DFT results

r2SCAN meta-GGA gives In3Ni2La2 [C2/m] a hyperbolic bandwidth of 0.00 eV and an average interband contribution to Im(ε) in the 800–2500 nm range of 39. r2SCAN meta-GGA gives CoFe3 [Cmmm] a hyperbolic bandwidth of 0.00 eV and an average interband contribution to Im(ε) in the 800–2500 nm range of 26. r2SCAN meta-GGA predicts that Mo5Nb [C2/m] has a hyperbolic bandwidth of 0.00 eV and an average interband contribution to Im(ε) in the 800–2500 nm range of 27. r2SCAN meta-GGA predicts that Ba2Ag4Sn3Sb [P-4m2] has a hyperbolic bandwidth of 0.00 eV and an average interband contribution to Im(ε) in the 800–2500 nm range of 31.